{"compound": "Cr2S2BrCl", "space_group": "Pmm2", "method": "r²SCAN+rVV10", "E_VBM − E_VBM(opposite spin) [eV]": 0.39, "opposite-spin conduction band edge above the CBM [eV]": 1.01}
{"compound": "V4P3", "space_group": "Cmcm", "method": "r²SCAN", "Bader partial charge averaged over V sites [e]": 1.06, "Bader partial charge averaged over P sites [e]": -1.41}